[r²SCAN] BaNbS3 in Pm-3m, +1% biaxial strain in the (001) plane: density of states within about 0.2 eV of the Fermi level = 0.285 states/eV per atom, energy relative to the unstrained cell = 2.235 meV/atom, mean in-plane stress, positive in tension = 1.601 GPa
[r²SCAN-L] Na3SbTe4 in Cmmm: density of states within about 0.2 eV of the Fermi level = 0.337 states/eV per atom
[LDA] La2AsTe in R-3m: density of states within about 0.2 eV of the Fermi level = 0.476 states/eV per atom, mean Fermi velocity = 4.990 10⁵ m/s
[r²SCAN+rVV10] WMo2ReS8, two-dimensional (2D) nanosheet, +2% uniaxial strain along a shortest lattice vector: density of states within about 0.2 eV of the Fermi level = 0.244 states/eV per atom
[PBEsol] Sr2PdCuAs4, slab cut parallel to the (110) plane, about 8 Å thick (on the ordered crystal's own axes): density of states within about 0.2 eV of the Fermi level = 0.448 states/eV per atom
[vdW-DF-cx] IrNi2Si4 in R-3m: density of states within about 0.2 eV of the Fermi level = 0.306 states/eV per atom
[r²SCAN-L] Nb in R-3m: density of states within about 0.2 eV of the Fermi level = 1.390 states/eV per atom, mean Fermi velocity = 4.146 10⁵ m/s
[PBEsol] BaCa2Ag2Ga2 in R-3m, on the lattice of BaCa2Zn2Ga2: density of states within about 0.2 eV of the Fermi level = 0.847 states/eV per atom
[r²SCAN] TiHfTaGe6 in P2: density of states within about 0.2 eV of the Fermi level = 0.286 states/eV per atom
[r²SCAN] cubic Laves phase TaCr2, +0.75% biaxial strain in the (111) plane: density of states within about 0.2 eV of the Fermi level = 0.860 states/eV per atom, energy relative to the unstrained cell = 1.810 meV/atom, mean in-plane stress, positive in tension = 2.808 GPa
[r²SCAN] B2 RuAl in Pm-3m: density of states within about 0.2 eV of the Fermi level = 0.750 states/eV per atom, mean Fermi velocity = 5.863 10⁵ m/s
[r²SCAN] MAX-phase Zr2InN, -1.5% biaxial strain in the (0001) plane: density of states within about 0.2 eV of the Fermi level = 0.384 states/eV per atom, energy relative to the unstrained cell = 6.453 meV/atom, mean in-plane stress, positive in tension = -4.092 GPa